DFT results

cubic AgSnBi (P$\bar{4}$3m)
functional: DFT-PBEsol
volume of the unit cell (12 atoms): 318.3 Å³
volume per atom: 26.52 Å³

monoclinic B$_{3}$PAsSb (Cm)
functional: DFT-r2SCAN
volume of the unit cell (12 atoms): 171.4 Å³

V2Ga3Si (Fdd2)
functional: MACE-MPA-0 (machine-learned potential)
volume of the unit cell: 788.3 Å³
number of atoms in the cell: 48

Heusler Co$_{2}$VSi
functional: DFT-r2SCAN
volume of the unit cell: 178.6 Å³
number of formula units Z: 4

hexagonal LaRu$_{3}$GeSi (P$\bar{6}$c2)
functional: DFT-PBEsol
volume of the unit cell: 200.0 Å³
number of formula units Z: 2

Ga2GeS (I-42d)
functional: DFT-HSE06
volume of the unit cell (16 atoms): 356.8 Å³

rhombohedral PbSn$_{4}$S$_{5}$ (R$\bar{3}$m)
functional: DFT-PBEsol
volume of the unit cell (hexagonal axes, 30 atoms): 721.5 Å³
volume per atom: 24.05 Å³

hexagonal Mn$_{3}$Ge
functional: DFT-r2SCAN
volume of the unit cell (Z = 2): 109.3 Å³
volume per atom: 13.66 Å³

CuGa3As2Se2 (P-4m2)
functional: DFT-r2SCAN
volume of the unit cell: 178.4 Å³
number of formula units Z: 1
volume per atom: 22.30 Å³

rhombohedral ZnGaPS (R3m)
functional: r²SCAN+rVV10
volume of the unit cell (hexagonal axes): 237.4 Å³
number of atoms in the cell: 12

monoclinic Pb$_{3}$SeSI$_{2}$ (Cm)
functional: SevenNet-0 (machine-learned potential)
volume of the unit cell (Z = 2): 525.2 Å³

BaSrHg10 (P6/mmm)
functional: DFT-PBEsol
volume of the unit cell (12 atoms): 318.1 Å³

Ag2AlInS2Te2 (C2)
functional: DFT-PBEsol
volume of the unit cell (16 atoms): 423.3 Å³

trigonal MgCdMn$_{4}$Te$_{6}$ (P3m1)
functional: SevenNet-0 (machine-learned potential)
remark: not the ground state
volume of the unit cell: 399.7 Å³
number of formula units Z: 1

LiCa4Rh3H12 (Im-3m)
functional: DFT-r2SCAN
volume of the unit cell (Z = 2): 390.0 Å³

cubic Hf$_{3}$TaN (Pm$\bar{3}$m)
functional: DFT-r2SCAN
volume of the unit cell: 87.50 Å³
number of atoms in the cell: 5

cubic Tl$_{3}$AsS$_{4}$ (I$\bar{4}$3m)
functional: r²SCAN+rVV10
volume of the unit cell: 437.1 Å³
number of formula units Z: 2
volume per atom: 27.32 Å³

monoclinic Ba$_{2}$N$_{2}$F (C2/c)
functional: DFT-HSE06
volume of the unit cell: 402.6 Å³
number of atoms in the cell: 20

Ag2MgSiTe4 (I-4, no. 82)
functional: r²SCAN+rVV10
volume of the unit cell (Z = 2): 491.8 Å³
volume per atom: 30.74 Å³

Ti2GaN (P63/mmc)
functional: DFT-r2SCAN
volume of the unit cell: 103.1 Å³
number of formula units Z: 2

cubic MnS (Fm$\bar{3}$m)
functional: DFT-PBEsol
remark: not the ground state
volume of the unit cell (Z = 4): 122.3 Å³
volume per atom: 15.29 Å³

trigonal NaCaFeF$_{6}$ (P$\bar{3}$1c)
functional: PBE+U
volume of the unit cell (18 atoms): 254.2 Å³
volume per atom: 14.12 Å³

rhombohedral Fr$_{3}$Na$_{2}$AgSbP (R3m)
functional: DFT-r2SCAN
volume of the unit cell (hexagonal axes, 24 atoms): 881.6 Å³
volume per atom: 36.73 Å³

orthorhombic Fe$_{5}$Ga$_{3}$ (Cmmm)
functional: DFT-r2SCAN
volume of the unit cell: 203.4 Å³
number of atoms in the cell: 16